First-principles data

* rhombohedral ordered Ta₀.₂₅Nb₀.₇₅N (R-3m, no. 166): DFT (r2SCAN) conventional cell volume (hexagonal axes, 24 atoms) 257.1 Å³
* Ba4SbO6 (R-3c): hybrid DFT (HSE06) conventional cell volume (hexagonal axes) 1228 Å³, number of formula units Z 6